Computed values

Gd5Ga3 (P4/ncc)
functional: DFT-r2SCAN
ΔE_hull: 1 meV atom⁻¹
crystal binding energy relative to isolated atoms: 4.13 eV/atom
density of states at the Fermi level: 0.71 per eV per atom
bare electronic specific heat coefficient γ: 13.44 mJ/(mol K²)
D_calc: 7.83 g/cm^3